DFT results

| formula | symmetry | functional | electronic contribution to the dielectric constant from r2SCAN | experimental value |
|---|---|---|---|---|
| MgLiSb | Pnma | r2SCAN meta-GGA | 9.39 | - |
| Ge₂Se₃Cl₂ | Imm2 | r2SCAN meta-GGA | 4.56 | - |
| ZnAg₂TeI₂ | P3m1 | r2SCAN meta-GGA | 5.83 | - |
| Hg₅K₂Se₆ | P1 | r2SCAN meta-GGA | 7.30 | - |
| TiCu₄S₄ | P4̄3m | r2SCAN meta-GGA | 8.90 | - |
| BaTiS₃ (barium titanium sulfide) | P6₃mc | r2SCAN meta-GGA | 9.73 | - |
| K-natrolite (K₂Al₂Si₃O₁₀·2H₂O) | - | r2SCAN meta-GGA | 2.16 | - |
| glaserite-type V₂YK₃O₈ | - | r2SCAN meta-GGA | 3.15 | - |
| Ba2PI | P-3m1 | r2SCAN meta-GGA | 5.37 | - |
| NbMoO5(OH) | Pc | r2SCAN meta-GGA | 4.91 | - |
| Rb2NiCl6 | Fm-3m | r2SCAN meta-GGA | 4.18 | - |
| Sr₃SiO | R3̄c | r2SCAN meta-GGA | 12.06 | - |
| Tl2Mg(CO3)2 | R-3m | r2SCAN meta-GGA | 3.75 | - |
| ZrGa₂ZnN₄ | R3m | r2SCAN meta-GGA | 6.82 | - |
| TlSr(CO3)F | P-6m2 | r2SCAN meta-GGA | 2.97 | - |
| K3AgCl4 | R3m | r2SCAN meta-GGA | 2.54 | - |
| ZrO2 | P42/nmc | r2SCAN meta-GGA | 5.09 | electronic permittivity 4.9 (tetragonal, average over directions) |
| MgBaH₄ | Cmcm | r2SCAN meta-GGA | 4.18 | - |
| InAlCl4 | I41/a | r2SCAN meta-GGA | 2.99 | - |
| CuBa₂O₂Cl | R3̄m | r2SCAN meta-GGA | 3.53 | - |
| Th₂YSiN₅ | P4/ncc | r2SCAN meta-GGA | 7.20 | - |
| delta-Y2S3 | P21/m | r2SCAN meta-GGA | 5.96 | - |
| NbCsB₂O₆ | Cm | r2SCAN meta-GGA | 3.22 | - |
| monoclinic lithium carbonate | - | r2SCAN meta-GGA | 2.35 | - |
| ordered CuTe₀.₅S₁.₅ | Cc | r2SCAN meta-GGA | 12.02 | - |
| NbO(PO4) | P4/n | r2SCAN meta-GGA | 3.89 | - |
| AlHo₇Ba₁₂O₂₄ | P1̄ | r2SCAN meta-GGA | 3.96 | - |
| SrGaO(BO3) | R3 | r2SCAN meta-GGA | 3.19 | - |
| K₃AuO (potassium auride oxide) | Pm3̄m | r2SCAN meta-GGA | 4.36 | - |
| PbGeS₃ | Cc | r2SCAN meta-GGA | 6.21 | - |
| TaLaRa₂O₆ | C2/m | r2SCAN meta-GGA | 4.34 | - |
| PtRb₂Se₂ | Immm | r2SCAN meta-GGA | 5.42 | - |